Simulation summary

formula	space group	case	method	result
EuRbPS₄	P2₁/m	-	r2SCAN+rVV10 shifted to the HSE06 gap	n_∞ 2.08; high-frequency dielectric constant ε_∞ 4.34; RI at 589 nm 2.21; optical birefringence (λ → ∞) 0.082; Δn(589 nm) 0.139; photon energy hν at the 1 per micron onset of direct absorption 2.33 eV
Sn₃Si₂	Imm2	+1% uniaxial strain along [010], other dimensions held	DFT (LDA)	D(E) averaged from about 0.2 eV below to about 0.2 eV above E_F 0.074 states/eV per atom
AgYLaCa(110) surface	P4mm	7.7 Å film	hybrid DFT (HSE06)	D(E) averaged from about 0.2 eV below to about 0.2 eV above E_F 0.820 states/eV per atom
BaGa4O7	Pmn21	Sn on Ga's site, site 4b at 0.12 0.68 0.5	r2SCAN with HSE06 band edges	unpaired electron count at charge +1 0.00; unpaired electron count at charge 0 1; unpaired electron count at charge -1 0.00